DFT results

At the DFT-r2SCAN level, Sc₃NiRh in P2₁/m, No. 11 shows a Sc 3d projected DOS at the Fermi level (states/eV per Sc atom) of 0.69, a Ni 3d projected DOS at the Fermi level (states/eV per Ni atom) of 0.24 and a Rh 4d projected DOS at the Fermi level (states/eV per Rh atom) of 0.18.
According to DFT-r2SCAN, La₃Cu₄Ga₄ in Immm, No. 71 has a La 5d projected DOS at the Fermi level (states/eV per La atom) of 1.12, a La 4f projected DOS at the Fermi level (states/eV per La atom) of 0.12, a Cu 3d projected DOS at the Fermi level (states/eV per Cu atom) of 0.14, a Ga 4s projected DOS at the Fermi level (states/eV per Ga atom) of 0.030 and a Ga 4p projected DOS at the Fermi level (states/eV per Ga atom) of 0.78.
At the DFT-r2SCAN level, Ti₄N₅ in I4/m, No. 87 shows a Ti 3d projected DOS at the Fermi level (states/eV per Ti atom) of 0.40 and a N 2p projected DOS at the Fermi level (states/eV per N atom) of 0.075.
According to DFT-r2SCAN, Nb5S4 in I4/m has a Nb 4d projected DOS at the Fermi level (states/eV per Nb atom) of 0.81 and a S 3p projected DOS at the Fermi level (states/eV per S atom) of 0.11.
At the DFT-r2SCAN level, PrPdIn2 in I4mm shows a Pr 5d projected DOS at the Fermi level (states/eV per Pr atom) of 0.66, a Pd 4d projected DOS at the Fermi level (states/eV per Pd atom) of 0.18, an In 5s projected DOS at the Fermi level (states/eV per In atom) of 0.028 and an In 5p projected DOS at the Fermi level (states/eV per In atom) of 0.39.
According to r²SCAN+rVV10, Ac4AuS7 in C2/m has an Au 5d projected DOS at the Fermi level (states/eV per Au atom) of 0.10, an Ac 6d projected DOS at the Fermi level (states/eV per Ac atom) of 0.003, an Ac 5f projected DOS at the Fermi level (states/eV per Ac atom) of 0.003 and a S 3p projected DOS at the Fermi level (states/eV per S atom) of 0.035.
At the DFT-r2SCAN level, RhCu5 in Cmmm shows a Rh 4d projected DOS at the Fermi level (states/eV per Rh atom) of 0.90 and a Cu 3d projected DOS at the Fermi level (states/eV per Cu atom) of 0.16.
According to DFT-r2SCAN, Mg₂CoGe in P6₃/mmc, No. 194 has a Co 3d projected DOS at the Fermi level (states/eV per Co atom) of 0.61, a Ge 4s projected DOS at the Fermi level (states/eV per Ge atom) of 0.027 and a Ge 4p projected DOS at the Fermi level (states/eV per Ge atom) of 0.27.
At the DFT-r2SCAN level, PrCu₂Ge₂ in I4/mmm, No. 139 shows a Pr 5d projected DOS at the Fermi level (states/eV per Pr atom) of 0.41, a Cu 3d projected DOS at the Fermi level (states/eV per Cu atom) of 0.093, a Ge 4s projected DOS at the Fermi level (states/eV per Ge atom) of 0.021 and a Ge 4p projected DOS at the Fermi level (states/eV per Ge atom) of 0.26.
According to DFT-r2SCAN, SrMgPd₂Ga in I-4m2, No. 119 has a Sr 4d projected DOS at the Fermi level (states/eV per Sr atom) of 0.46, a Pd 4d projected DOS at the Fermi level (states/eV per Pd atom) of 0.18, a Ga 4s projected DOS at the Fermi level (states/eV per Ga atom) of 0.073 and a Ga 4p projected DOS at the Fermi level (states/eV per Ga atom) of 0.64.
According to DFT-r2SCAN, La₃Pd₉PtB₂ in P-3m1, No. 164 has a La 5d projected DOS at the Fermi level (states/eV per La atom) of 0.38, a La 4f projected DOS at the Fermi level (states/eV per La atom) of 0.043, a Pd 4d projected DOS at the Fermi level (states/eV per Pd atom) of 0.12, a Pt 5d projected DOS at the Fermi level (states/eV per Pt atom) of 0.31 and a B 2p projected DOS at the Fermi level (states/eV per B atom) of 0.38.
At the DFT-r2SCAN level, Ca₄InGe₃ in Pmm2, No. 25 shows a Ca 3d projected DOS at the Fermi level (states/eV per Ca atom) of 0.19, an In 5s projected DOS at the Fermi level (states/eV per In atom) of 0.014, an In 5p projected DOS at the Fermi level (states/eV per In atom) of 0.29, a Ge 4s projected DOS at the Fermi level (states/eV per Ge atom) of 0.014 and a Ge 4p projected DOS at the Fermi level (states/eV per Ge atom) of 0.14.
According to DFT-r2SCAN, YZrCu6 in Pmm2 has an Y 4d projected DOS at the Fermi level (states/eV per Y atom) of 0.82, a Zr 4d projected DOS at the Fermi level (states/eV per Zr atom) of 1.88 and a Cu 3d projected DOS at the Fermi level (states/eV per Cu atom) of 0.12.
At the DFT-r2SCAN level, ScZrIrPt in F-43m shows a Sc 3d projected DOS at the Fermi level (states/eV per Sc atom) of 0.48, a Zr 4d projected DOS at the Fermi level (states/eV per Zr atom) of 0.82, an Ir 5d projected DOS at the Fermi level (states/eV per Ir atom) of 0.51 and a Pt 5d projected DOS at the Fermi level (states/eV per Pt atom) of 0.38.
At the DFT-r2SCAN level, ZrTi₄Fe₅ in P4/mmm, No. 123 shows a Zr 4d projected DOS at the Fermi level (states/eV per Zr atom) of 0.40, a Ti 3d projected DOS at the Fermi level (states/eV per Ti atom) of 0.40 and a Fe 3d projected DOS at the Fermi level (states/eV per Fe atom) of 0.69.
At the DFT-r2SCAN level, MoZn₃ in Cmmm, No. 65 shows a Mo 4d projected DOS at the Fermi level (states/eV per Mo atom) of 0.34 and a Zn 3d projected DOS at the Fermi level (states/eV per Zn atom) of 0.005.